Computed values

- cesium potassium magnesium hydride CsKMgH4 (Cmcm, no. 63): r2SCAN meta-GGA avg. Bader vol. (Cs) 36.7 Å^3, avg. Bader vol. (K) 23.0 Å^3, avg. Bader vol. (Mg) 6.3 Å^3, avg. Bader vol. (H) 14.9 Å^3
- Ca4 H6 O1 (P63mc, no. 186): HSE06 hybrid DFT theoretical electronic band gap 4.21 eV
- platinum gold silicide Pt5AuSi (P4/mmm, no. 123): r2SCAN meta-GGA elastic constant C11 292 GPa, elastic constant C12 230 GPa, elastic constant C13 180 GPa, elastic constant C33 295 GPa, elastic constant C44 49.2 GPa, elastic constant C66 126 GPa
- Ca3SiO5 (C3S) (P63mc, no. 186): r2SCAN meta-GGA highest thickness-shear piezoelectric coupling K² 7.1 %, maximum effective transverse piezoelectric coefficient e_31,f 1.02 C/m2, maximum piezoelectric energy-harvesting figure of merit (FOM) 8.2 GPa
- ZrFePd6 (P4/mmm): r2SCAN meta-GGA magnetic moment 0.56 Bohr magnetons per atom
- SrBiBO4 (C2/m): r2SCAN meta-GGA E_f -2.36 eV/atom
- zirconium niobium carbide Zr2NbC2 (C2/m, no. 12): r2SCAN meta-GGA density 6.69 g/cc, ΔE vs. competing phases 80 meV/atom, cohesive energy 7.35 eV/atom, density of states at the Fermi level 0.47 per eV per atom
- Y2CoGa (P21/m): r2SCAN meta-GGA bare plasma frequency ω_pl 1.89 eV, rms band velocity at the Fermi level 2.06 ×10⁵ m/s, bulk resistivity × electron mean free path 31.2 ×10⁻¹⁶ Ω m², minimum plasma frequency 1.29 eV, ħω_p (max) 2.52 eV, ρλ product along the best axis 19.0 ×10⁻¹⁶ Ω m²
- Ni4CuSb (C2/m): r2SCAN meta-GGA avg. Bader vol. (Ni) 11.3 Å^3, avg. Bader vol. (Cu) 11.0 Å^3, avg. Bader vol. (Sb) 16.2 Å^3
- Fe2TiO4 (ferrous orthotitanate) (Imma, no. 74): vdW-DF-cx (remark: in the model cell's axes, which needn't be the real crystal's) c11 213 GPa, c12 130 GPa, c13 143 GPa, c33 225 GPa, c44 42.6 GPa, c66 27.0 GPa
- Ta7Mo intermetallic (I4/mmm, no. 139), (100) face, slab thickness = 6.9 Å: SevenNet-0 (machine-learned potential) E_surf 2.40 J/m²
- Pnma Ru2Si(100) on R-3m Bi2Se3(0001): r²SCAN+rVV10 d_min (film–substrate) 2.45 Å, potential step due to the interface dipole -0.597 eV
- SrZnO2 (P4/mmm): PET-OMat-S (machine-learned potential) lowest optical-branch frequency at the BZ center (negative for an imaginary mode) -112.4 cm⁻¹
- lithium titanium carbide LiTi2C (R3m, no. 160): PET-OMat-S (machine-learned potential) lowest optical-branch frequency at the BZ center (negative for an imaginary mode) 113.3 cm⁻¹
- glassy Y40O60, niobium on the yttrium site, arithmetic mean over sites: HSE06 hybrid DFT (remark: this method missed its lab check; a learned potential made the glass; only 3 of 6 sites gave a value) unrelaxed charge transition level from E_VBM, +1 → 0 in the +1 geometry 5.42 eV, vertical transition level (+1 → 0), depth below the conduction band minimum -0.16 eV
- lead cadmium bromide PbCdBr4 (P2/c, no. 13): r²SCAN+U, scaled to measurement Mn²⁺ emission energy (r2SCAN+U) 2.00 eV
- B6 C1 (C2/m, no. 12): r2SCAN meta-GGA B_0 221 GPa
- calcium cadmium phosphide Ca2CdP2 (Cmc21, no. 36), p-type carriers: r²SCAN+SOC thermoelectric power at 300 K and a carrier density of 1e+18 cm⁻³ 428 μV K⁻¹, thermoelectric power at 300 K and a carrier density of 1e+19 cm⁻³ 237 μV K⁻¹, thermoelectric power at 300 K and a carrier density of 1e+20 cm⁻³ 93 μV K⁻¹, thermoelectric power at 300 K and a carrier density of 1e+21 cm⁻³ 54 μV K⁻¹
- Ge1 O8 Si2 Zr1 (P3, no. 143): r2SCAN meta-GGA atomic volume 18.7 Å³ per atom
- ScAsO3 (R3m): r2SCAN meta-GGA c13 56.86 GPa, c33 96.32 GPa, c44 23.68 GPa, Voigt-Reuss-Hill Poisson ratio ν_VRH 0.344, polycrystalline longitudinal sound velocity 5.970 km s⁻¹, transverse acoustic velocity v_T in polycrystalline form 2.912 km s⁻¹
- sodium lead iodide Na2PbI4 (Cmmm, no. 65), interstitial iodine, in the growth environment that most promotes this defect: r²SCAN+rVV10 with HSE06 band edges ΔE_f(q = +1) with the Fermi energy at the VBM 1.43 eV, ΔE_f(q = 0) with the Fermi energy at the VBM 2.71 eV, ΔE_f(q = -1) with the Fermi energy at the VBM 4.89 eV
- amorphous Al64Y36 oxide: r²SCAN with HSE06's shift (remark: a learned potential made the glass) theoretical Tauc gap energy E_T 5.731 eV, n at 633 nm 1.793
- Ta2PtAl3 intermetallic (R-3m, no. 166): DFT (PBEsol) atomic volume 15.3 Å³ per atom
- Sc2Se3 (scandium sesquiselenide) (C2/c, no. 15): r2SCAN meta-GGA E_f -1.94 eV/atom
- CoGa5 intermetallic (I4/mcm, no. 140): r2SCAN meta-GGA Co–Ga nearest-neighbor distance 2.31 Å, Ga–Ga nearest-neighbor distance 2.59 Å
- B1 Ge1 Si2 (C2/m, no. 12): MS1 (remark: doubtful: a label or description may not fit the structure that was computed) theoretical electronic band gap 0.00 eV
- ScTaRh2Bi2 intermetallic (Pmn21, no. 31): r2SCAN meta-GGA Ta–Rh nearest-neighbor distance 2.53 Å, Rh–Bi nearest-neighbor distance 2.69 Å, Sc–Rh nearest-neighbor distance 2.77 Å
- tungsten nitride W5N6 (P63/mcm, no. 193), (11-21) face: r2SCAN meta-GGA work function Φ 4.72 eV
- PaCl4 (protactinium(IV) chloride) (I41/amd, no. 141): r²SCAN+rVV10 and HSE06 ion-clamped dielectric constant 3.75, ionic dielectric constant 7.69, n 1.94, refractive index anisotropy (Δn) 0.135, R (below E_g) 0.102, electronic dipole polarizability 15.0 Å³ per formula unit
- As1 Sb1 Sr4 (P4/mmm, no. 123): r²SCAN+rVV10 number of 4p electrons per arsenic atom in filled states 4.9, barycentre of the filled part of the As 4p band referenced to the Fermi energy -2.93 eV
- yttrium copper selenide Y5CuSe4 (C2/m, no. 12): r2SCAN meta-GGA density 5.71 g/cc, ΔE vs. competing phases 17 meV/atom, cohesive energy 5.15 eV/atom, density of states at the Fermi level 0.37 per eV per atom
- As1 Li1 O4 Zn1 (Imma, no. 74): Boltzmann equation in r²SCAN off-diagonal fraction κ_OD/κ_L at 300 K (BTE, r2SCAN) 7.02 %, r2SCAN anisotropy ratio (max/min) of the lattice thermal conductivity κ_L at 300 K 1.47, κ_lat along the lowest-conductivity axis (T = 300 K, r²SCAN) 6.94 W/(m·K), mean fractional phonon linewidth ⟨Γ/ω⟩ at T = 300 K from r²SCAN 2.6 %, average lattice thermal conductivity at 300 K from the Boltzmann transport equation with r2SCAN 8.04 W/(m·K)